Computed values

| formula | symmetry | case | method | remark | result |
|---|---|---|---|---|---|
| Zn₂SnO₄(010) (Imma) [spinel (110)]/BAs(110) (F-43m) junction | - | - | r²SCAN+rVV10 with HSE06 band edges | - | VBO (film − the substrate) -2.58 eV; CBO (film − the substrate) -1.52 eV |
| amorphous Ta–Bi–Ti–O (22.4 at.% Ta, 4.2 at.% Bi, 3.6 at.% Ti and 69.7 at.% O) | - | - | r²SCAN+rVV10 | a learned potential made the glass | mass per unit volume 7.468 g/cc; Young's modulus of elasticity 94.347 GPa; mean coordination of the cations 5.750; mean bond distance 2.018 Å; formation energy -2.896 eV/atom |
| ZrSe₂ | P-3m1 | - | HSE06+D3 | - | net magnetic moment μ 0.00 μB per atom |
| TiNb₃Se₂ | C2/m | - | r²SCAN | - | net magnetic moment μ 0.00 μB per atom |
| amorphous Ta–Si–La–O (19.4 at.% Ta, 7.4 at.% Si, 4 at.% La and 69.2 at.% O) | - | - | r²SCAN+rVV10 | a learned potential made the glass; this method failed its lab check; its conductivities tend to be low | thermal conductivity at room temperature from Allen-Feldman theory 0.632 W/(m·K); heat diffusivity at room temperature 0.298 mm²/s |
| MgZrRhPt | F-43m | - | r²SCAN | - | nearest-neighbour Mg–Pt distance 2.79 Å; nearest-neighbour Mg–Rh distance 2.79 Å; nearest-neighbour Zr–Rh distance 2.79 Å |
| InSb(110) (F-43m) deposited on SrTiO₃(110) (Pm-3m) | - | - | r²SCAN+rVV10 | - | ideal work of separation (W_sep) 0.435 J m⁻²; closest atomic contact across the interface 2.01 Å; interface dipole -0.0226 eV |
| AgCu₂PS₄(010) (Pmn2₁)/Mg₃Nb₆O₁₁(10-10) (P-3m1) junction | - | - | r²SCAN+rVV10 with HSE06 band edges | - | VBO (film − the substrate) -0.35 eV; CBO (film − the substrate) 0.96 eV |
| CaLaSe₂ | P4/mmm | - | HSE06 | - | theoretical energy gap 0.00 eV |
| AgHg2BSe4 | I-4 | - | r²SCAN+rVV10 | - | electric field gradient (EFG) V_zz at silver nuclei -3.60 ×10²¹ V/m²; electric field gradient asymmetry η at the silver nucleus 0.00; electric field gradient asymmetry η at the boron nucleus 0.00 |
| LiDySe2 | R-3m | - | r²SCAN shifted to the HSE06 gap | 4f levels left out | theoretical absorption onset relative to the band gap 1.25 eV; direct absorption onset at α = 10 μm⁻¹ 3.62 eV; α_direct at λ = 589 nm 0.00 per μm; ideal solar cell efficiency for a 0.5 μm thick absorber with direct absorption only 0.5 % |
| Al₁₋ₓRhₓ (x = 0.508) | Fm-3m | substitutionally disordered alloy | r²SCAN | - | mixing energy per atom (ΔE_mix) -665.8 meV per atom; mixing enthalpy interaction parameter -2.664 eV per shared site; crystal density 7.75 g/cc; volume in excess of the Vegard's law prediction -4.9 % |
| NbS | Pnma | - | r²SCAN | - | C44 58.4 GPa; C55 117 GPa; C66 134 GPa |
| Ti₂Rh₂SbAs | Pm | vacancy on the arsenic sublattice, site 1b at 0.62 0.5 0.37 | r²SCAN with HSE06 band edges | further charges may be stable | emission FWHM at room temperature for electron capture in charge state 0 0.20 eV |
| La3Co2TlSn6 | Cmmm | (021) surface | r²SCAN+rVV10 | - | specific surface energy 1.12 J m⁻² |
| Cs₃LaSb₂O₆ | P-3m1 | - | HSE06 | - | theoretical min. direct gap 4.04 eV |